Calculations on Fr2ScInF6 in Fm-3m with r2SCAN shifted to the HSE06 gap yield a direct absorption onset at α = 10 μm⁻¹ of 5.29 eV, an α$_{dir}$(589 nm) of 0.00 per μm and an ideal solar cell efficiency η (thickness L = 0.5 μm, direct absorption) of 0.0 %.
Calculations on Cs$_2$SiF$_6$ in Fm$\bar{3}$m, no. 225 with r2SCAN shifted to the HSE06 gap yield a direct absorption onset at α = 10 μm⁻¹ of 10.33 eV, an α$_{dir}$(589 nm) of 0.00 per μm and an ideal solar cell efficiency η (thickness L = 0.5 μm, direct absorption) of 0.0 %.